Simulation summary

| Formula | Symmetry | System | Method | Remark | Result |
|---|---|---|---|---|---|
| Cu2SiO3 | Cmc21 | n-type carriers | HSE06 with spin–orbit coupling | - | maximum power factor divided by relaxation time at 300 K 3.9 ×10¹⁰ W/(m K² s); maximum power factor divided by relaxation time at 600 K 10 ×10¹⁰ W/(m K² s); maximum power factor divided by relaxation time at 900 K 18 ×10¹⁰ W/(m K² s) |
| SrScO(AsO4) | C2/c | holes | HSE06 with spin–orbit coupling | - | maximum power factor divided by relaxation time at 300 K 32 ×10¹⁰ W/(m K² s); maximum power factor divided by relaxation time at 600 K 44 ×10¹⁰ W/(m K² s); maximum power factor divided by relaxation time at 900 K 49 ×10¹⁰ W/(m K² s) |
| anticotunnite Cs2S | - | n-type carriers | r2SCAN with spin–orbit coupling | - | maximum power factor per unit relaxation time (PF/τ) for Seebeck magnitudes ≥ 100 μV/K at 300 K 3.7 ×10¹⁰ W/(m K² s) |
| CdSnSb2 | I-42d | hole-type charge carriers | r2SCAN with spin–orbit coupling | The undoped crystal's own electrons and holes change the coefficient by 10 μV/K or more up to 10¹⁹ per cm³ at 300 K, up to 10¹⁹ at 600 K and up to 10²⁰ at 900 K, and the second set's often at heavier doping and lower temperature too. Those values, of which some even have their sign reversed, hang on the gap, and on giving electrons and holes the same relaxation time. r2SCAN usually makes a gap too narrow | maximum power factor divided by relaxation time at 300 K 3.5 ×10¹⁰ W/(m K² s); maximum power factor divided by relaxation time at 600 K 14 ×10¹⁰ W/(m K² s); maximum power factor divided by relaxation time at 900 K 29 ×10¹⁰ W/(m K² s) |